Calculated properties

Calculations on Th4NbMoC4 (space group Cm) with DFT-r2SCAN yield a conventional cell volume of 380.4 Å³ and a number of formula units Z of 2.
Calculations on Ba1 Nb1 O6 Sr1 Ti1 (space group Pmmm) with MACE-MPA-0 (machine-learned potential) yield a volume of the unit cell (Z = 1) of 133.7 Å³ and a volume per atom of 13.37 Å³.
With PET-MAD-S 1.6+D3(BJ) (machine-learned potential), we obtain for In5Ga3Se6S2 (space group P3m1) a unit-cell volume of 427.8 Å³ and a number of formula units Z of 1.
Calculations on YSeF (space group Cmcm) with DFT-r2SCAN yield a unit cell volume (12 atoms) of 263.0 Å³ and a volume per atom of 21.92 Å³.
With r²SCAN+rVV10, we obtain for Ba1 Cs1 Te4 V1 (space group P2_1/m) a volume of the unit cell (14 atoms) of 545.3 Å³.
Calculations on Ga2 Hf1 Pd9 (space group P4/mmm) with DFT-PBEsol yield a cell volume V of 177.1 Å³ and a number of formula units Z of 1.
With DFT-HSE06, we obtain for As1 Au4 Bi1 In2 (space group I4/mmm) (remark: doubtful: it relaxed to a cell whose proportions differ from the given one's by over 8%) a conventional cell volume of 363.4 Å³ and a number of atoms in the cell of 16.
Calculations on RbKTl2Te2 (space group P-3m1) with r²SCAN+rVV10 yield a unit cell volume of 214.9 Å³ and a number of formula units Z of 1.
Calculations on Ga3 Mg1 Ni4 (space group R-3m) with DFT-PBEsol yield a unit-cell volume (hexagonal axes, Z = 3) of 292.6 Å³.
Calculations on Hg (space group Fd-3m) with DFT-PBE yield a unit-cell volume (24 atoms) of 801.4 Å³.
With DFT-r2SCAN, we obtain for Ta2Mn2Fe2Si5 (space group Ibam) a cell volume (44 atoms) of 564.1 Å³.
Calculations on Co6 Si4 Ti1 (space group P-6m2) with DFT-PBEsol yield a cell volume V (11 atoms) of 124.7 Å³.
With DFT-PBEsol, we obtain for KO3I (space group P21/m) a cell volume V (10 atoms) of 189.1 Å³.
With DFT-r2SCAN, we obtain for TiIn2C (space group I4/mmm) a unit cell volume of 299.5 Å³ and a number of atoms in the cell of 16.
With HSEsol, we obtain for Pd5GaP (space group P4/mmm) a unit cell volume of 99.95 Å³, a number of formula units Z of 1 and a volume per atom of 14.28 Å³.
With r²SCAN+U, we obtain for K1 Ni1 O2 (space group P4/nmm) a volume of the unit cell of 114.4 Å³ and a number of atoms in the cell of 8.
With MACE-MPA-0 (machine-learned potential), we obtain for Ga5 In2 N7 (space group R3m) a conventional cell volume (hexagonal axes, 42 atoms) of 540.8 Å³.
Calculations on N1 Ta1 (space group P-62m) with PET-MAD-S 1.6 (machine-learned potential) yield a unit cell volume (Z = 3) of 68.71 Å³ and a volume per atom of 11.45 Å³.
With MACE-MPA-0 (machine-learned potential), we obtain for Cr1 N2 Zr1 (space group P4/mmm) a unit-cell volume of 42.94 Å³, a number of atoms in the cell of 4 and a volume per atom of 10.73 Å³.
Calculations on Sb4 Se1 Te5 (space group Imm2) with DFT-r2SCAN yield a volume of the conventional unit cell of 619.9 Å³ and a number of formula units Z of 2.
With PET-OMAD-S (machine-learned potential), we obtain for KScZr2O6 (space group Pmm2) a cell volume of 141.2 Å³, a number of atoms in the cell of 10 and a volume per atom of 14.12 Å³.
Calculations on InAlPSb (space group Pmc21) with DFT-r2SCAN yield a cell volume V of 218.1 Å³ and a number of atoms in the cell of 8.
With DFT-PBEsol, we obtain for Al4 Mg1 Sr1 (space group P6/mmm) a unit cell volume (Z = 1) of 131.5 Å³.
Calculations on Ge1 Ni1 Pd1 Y2 (space group Imm2) with DFT-PBEsol yield a unit cell volume (10 atoms) of 188.2 Å³.
Calculations on double perovskite Sr2ErMoO6 with r²SCAN+U yield a unit cell volume (20 atoms) of 274.8 Å³.
With r²SCAN0, we obtain for ScGeTe4 (space group C2/m) a unit-cell volume (Z = 4) of 905.0 Å³.
Calculations on Co3 Fe1 Mn1 Pt3 (space group R-3m) with DFT-PBEsol yield a unit cell volume (hexagonal axes) of 306.1 Å³ and a number of atoms in the cell of 24.
Calculations on Al4 Au1 Rh1 (space group I4_1/amd) with DFT-r2SCAN yield a unit cell volume of 417.8 Å³ and a number of atoms in the cell of 24.
With DFT-r2SCAN, we obtain for CrNi2B4 (space group Immm) a unit-cell volume of 109.8 Å³ and a number of formula units Z of 2.
With AM05, we obtain for chalcopyrite ZnSnN2 a unit cell volume (Z = 4) of 218.2 Å³ and a volume per atom of 13.64 Å³.
Calculations on tetragonal BaTiO3 (space group P4mm) with PET-OMat-S (machine-learned potential) yield a conventional cell volume (Z = 1) of 67.58 Å³ and a volume per atom of 13.52 Å³.
With SCAN, we obtain for ordered In0.5Al0.5YN2 (space group P-4m2) a unit cell volume (8 atoms) of 119.0 Å³ and a volume per atom of 14.88 Å³.